Zr3Ta3Si2B in P-62m, (10-10) surface by r2SCAN -> electron work function 3.85 eV
MnO6P2 in C2/c, monoclinic by r2SCAN+U -> electron effective mass m_n* (density of states) 0.51 m_0, conduction band effective density of states N_c at 300 K 9.1e+18 cm⁻³, energy of the next same-spin conduction band above the lowest conduction band 0.63 eV, hole effective mass m_h* 47 m_0, hole DOS effective mass 22 m_0, effective DOS N_v (T = 300 K) 2.5e+21 cm⁻³